Computed values

| Compound | Symmetry | Theory | Result |
|---|---|---|---|
| triclinic GaInTeS5 | #1 | DFT-r2SCAN | unit cell volume 221.9 Å³; number of formula units Z 1; volume per atom 27.74 Å³ |
| monoclinic LaCO | #12 | DFT-PBEsol | unit cell volume 201.0 Å³; number of formula units Z 4 |
| tetragonal Ga5Rh4Fe | #123 | DFT-r2SCAN | unit cell volume 133.9 Å³; number of atoms in the cell 10 |
| TlHf2Se4 | Cmcm | r2SCAN+rVV10 | unit cell volume (28 atoms) 800.5 Å³ |
| tetragonal RhRu2HfB | #123 | DFT-r2SCAN | unit cell volume (Z = 1) 68.35 Å³; volume per atom 13.67 Å³ |
| monoclinic SnZnAu2Se3S | #8 | r2SCAN0 | unit cell volume 397.9 Å³; number of atoms in the cell 16 |
| rhombohedral BeRb2Cs2AsP | #160 | BEEF-vdW | unit cell volume (hexagonal axes, Z = 3) 879.9 Å³ |
| CsK2AuO | P4/mmm | r2SCAN+rVV10 | unit cell volume 155.3 Å³; number of atoms in the cell 5; volume per atom 31.06 Å³ |
| rhombohedral GaZn2La4 | #166 | DFT-HSE06 | unit cell volume (hexagonal axes) 619.2 Å³; number of atoms in the cell 21; volume per atom 29.48 Å³ |
| orthorhombic BiGaO4 | #65 | DFT-PBEsol | unit cell volume 142.5 Å³; number of atoms in the cell 12 |
| Sn | Ia-3 | r2SCAN+rVV10 | unit cell volume 505.6 Å³; number of atoms in the cell 16 |
| chalcopyrite copper indium diselenide | #122 | PBEsol+D3(BJ) | unit cell volume (16 atoms) 373.6 Å³ |